Computed values

compound; symmetry; case; theory; remark; result
molybdenum rhodium boride (Mo2RhB2); Immm; -; r2SCAN; -; "G 168 GPa; Young's modulus 427 GPa; Poisson's ratio 0.27; calculated density 9.46 g/cm³; B 310 GPa; universal anisotropy factor AU 0.46"
C20H22CuO4; P-1; -; r²SCAN+rVV10; -; "average Bader volume of Cu 11.2 Å3; average Bader volume of H 6.4 Å3; average Bader volume of C 9.6 Å3; average Bader volume of O 15.4 Å3"
zirconium sulfide (Zr3S4); Cmmm; -; r2SCAN; metallic, and in good metals electrons carry most of the heat; "ratio of bulk modulus to shear modulus 2.03; longitudinal wave velocity 5.93 km/s; speed of sound (transverse waves) 3.23 km/s; average sound velocity 3.61 km/s; TD 398 K; minimum lattice thermal conductivity 0.95 W/m-K"
Y2ZrN2F2; R-3m; -; r²SCAN+D4; -; "calculated density 5.93 g/cm³; DOS at EF 0.182 per eV per atom"
Hf2WAu intermetallic; P4/mmm; -; r2SCAN; -; "free-carrier plasma frequency 4.94 eV; Fermi velocity vF (rms) 4.93 ×10⁵ m/s; λ × ρ0 10.4 ×10⁻¹⁶ Ω m²; lowest Drude plasma frequency 4.61 eV; maximum plasma frequency 5.09 eV; product of resistivity and electron mean free path along the most favourable axis 10.0 ×10⁻¹⁶ Ω m²"
bøgvadite (Na2Ba2SrAl4F20); -; -; HSE06; -; calculated VBM–CBM gap 9.7 eV
HgCd3Sb3As2P3(001) slab; P21; -; r2SCAN; -; surface energy per unit area 0.2 J/m²
LaSc4Mg5 intermetallic; P4/mmm; -; r2SCAN; -; "closest Sc–Mg contact distance 3.11 Å; closest La–Mg contact distance 3.48 Å"
IrRh5Al8 intermetallic; P2/m; -0.75% biaxial strain parallel to (001); PET-OMat-S (machine-learned potential); -; "strain-induced change in total energy 1.244 meV/atom; mean biaxial stress (tension positive) -1.830 GPa"
lithium calcium arsenide (LiCaAs); Pnma; (001) facet, 15.7 Å thick film; HISS; -; CBM depth below vacuum 1.6 eV
B5N2As2Sb; R3m; -; r2SCAN; -; lowest ω_opt(Γ) (< 0 if imaginary) 51.82 cm^-1
Rh2MnAl; Fm-3m; -; r2SCAN; -; "G 94 GPa; Young's modulus 243 GPa"
barium yttrium gold selenide (BaYAuSe3); Cmcm; -; HSE06 with spin–orbit coupling; -; "σa/τ (undoped, 900 K) 7e-05 ×10¹⁸ per Ω m s; undoped electrical conductivity over relaxation time along the b axis at 900 K 2.1e-05 ×10¹⁸ per Ω m s; ratio of c-axis electrical conductivity to relaxation time at 900 K without doping 2.9e-05 ×10¹⁸ per Ω m s"
VTaSiC3; P3m1; +0.5% uniaxial strain along [1-100]; CHGNet 0.3.0 (machine-learned potential); -; V/N 12 Å³/atom
Ca2NiAl4Sn2 intermetallic; I4/mmm; -; r2SCAN; -; "per-atom electron population of the occupied Sn(5p) states 3.5; band center ε_5p − EF of occupied Sn states -2.74 eV"
magnesium gold germanide (MgAu5Ge); P4/mmm; -; r2SCAN; -; "closest Au–Ge contact distance 2.65 Å; closest Au–Au contact distance 2.90 Å; closest Mg–Au contact distance 2.90 Å"